First-principles data

r2SCAN gives 121Sb Mössbauer spectroscopy of Sb6O13 (P2_1/m, no. 11) a site-averaged isomer shift δIS (rel. to InSb) of 2.49 mm/s.

r2SCAN gives 121Sb Mössbauer spectroscopy of Sr2MnPd3Sb4 (P-4m2, no. 115) a site-averaged isomer shift δIS (rel. to InSb) of 0.46 mm/s.

r2SCAN+rVV10 predicts that the 121Sb Mössbauer spectrum of CaSc4Sb5 (Immm) has a site-averaged isomer shift δIS (rel. to InSb) of 1.05 mm/s.